Calculated properties

Within r2SCAN meta-GGA, Ca₃MgZn₃ (C2/m) is found to have an ε″ (interband, 3 eV) of 3.2 and an ε″ (interband, 5 eV) of 3.8.